Simulation summary

* CrNTi in P4/nmm: HSE lowest optical phonon at the zone centre (negative if imaginary) 190.5 cm⁻¹
* Lu2C3N6 in R32, +0.75% biaxial strain in the (10-10) plane: GGA-PBEsol lowest optical phonon at the zone centre (negative if imaginary) 79.09 cm⁻¹, mean electronic relative permittivity 3.970, long-wavelength refractive index (mean over directions) 1.992
* BaF6Si in R-3m, under uniaxial strain of +3% in the [0001] direction, other dimensions fixed: LDA lowest optical phonon at the zone centre (negative if imaginary) -58.36 cm⁻¹
* Ru2Si in Fm-3m, under an applied pressure of 8 GPa: LDA lowest optical phonon at the zone centre (negative if imaginary) 209.5 cm⁻¹